DFT results

monoclinic ZrTi2SnS8 [P2/m, no. 10]; r2SCAN+D3(BJ); lowest optical phonon at the zone centre (negative if imaginary) -70.28 cm⁻¹